DFT results

CuPt2Mg8 in Immm, orthorhombic
functional: DFT-r2SCAN
width of hyperbolic range: 0.00 eV
mean interband ε2 from 800 to 2500 nm: 48

SrGeP in P4/nmm
functional: r2SCAN+rVV10
width of hyperbolic range: 0.70 eV
mean interband ε2 from 800 to 2500 nm: 1.1

In5GaSn in Imma
functional: DFT-r2SCAN
width of hyperbolic range: 0.00 eV
mean interband ε2 from 800 to 2500 nm: 106

Dy2BiO2 in I4/mmm
functional: DFT-r2SCAN
width of hyperbolic range: 1.98 eV
mean interband ε2 from 800 to 2500 nm: 1.9